## Se6VZr2 (space group #162)
r²SCAN+D3(BJ) results
mean density of states in a window of roughly ±0.4 eV centred on E_F: 0.386 states/eV per atom
electron spin polarization in an energy window around E_F: 69.72 %
largest normal-mode wavenumber at the simulation cell's Brillouin-zone center: 258.3 cm-1
largest single-site spin moment (m_max): 1.480 μB

## Ca2Co2B2P4O16(OH)2·4H2O (space group #2)
hybrid DFT (HSE06) results
calculated band gap E_g: 5.02 eV

## ZrNbB2 (space group Amm2)
DFT (r2SCAN) results
B_0: 219 GPa

## perovskite EuO3Ti (space group #221)
LAK results
spin magnetic moment of Eu: 6.72 μB

## Au3NbTe4 (space group #215), Hf_Nb
r²SCAN+rVV10 with HSE06 band edges results
(0/-1) CTL above the VBM: 0.05 eV
(0/-1) CTL below the CBM: 1.52 eV

## CuGaZn2 (space group #59)
DFT (r2SCAN) results
average Cu Bader charge: -0.22 e
average Zn Bader charge: 0.10 e
average Ga Bader charge: 0.03 e

## Sr2PtSnO6 (space group P21/c), at 300 K
DFT (r2SCAN) results
median heat-carrier MFP: 21 nm
median phonon group velocity (heat-carrying modes): 2.9 km s⁻¹
median relaxation time τ of the heat carriers: 7.1 ps

## GeTa2V3 (space group #194)
DFT (r2SCAN) results
germanium 4p occupation number per atom: 3.1
barycentre of the filled part of the Ge 4p band referenced to the Fermi energy: -3.72 eV

## Au4Ca2SnZn3 (space group #115)
DFT (r2SCAN) results
elastic stiffness C11: 86.5 GPa
elastic stiffness C12: 62.0 GPa
elastic stiffness C13: 81.8 GPa
elastic stiffness C33: 111 GPa
elastic stiffness C44: 18.0 GPa
elastic stiffness C66: 15.5 GPa

## TiAl2 (space group I41/amd)
DFT (r2SCAN) results
phonon cutoff energy: 49 meV

## Br8Na2SrU (space group #10)
r²SCAN+U results
d_NN(U–Br): 2.78 Å
d_NN(Na–Br): 2.84 Å
d_NN(Sr–Br): 2.93 Å

## BaUSi2O8 (space group Cmcm)
DFT (r2SCAN) results
ΔE_hull: 6 meV per atom
cohesive energy E_c: 6.52 eV per atom
crystal density: 5.19 g/cm³
formation enthalpy with spin-orbit coupling: -3.240 eV per atom

## O4SeSr (space group #88), (001) slab, 12.1 Å film
DFT (LDA) results
remark: doubtful: it includes the strain energy of another functional's geometry
surface energy γ: 0.68 J/m2

## Cu3NbSe4(100) [P-43m] on top of CdS(100) [F-43m], lattice match 2
r²SCAN+rVV10 results
shortest interfacial contact distance: 2.29 Å

## CrRh6Zn (space group #123)
DFT (r2SCAN) results
magnetic moment: 0.00 Bohr magnetons per atom

## LaO6PdSb (space group #149), H_i
r²SCAN with HSE06 band edges results
FWHM at 300 K of the luminescence from hole capture by a centre of charge 0: 0.62 eV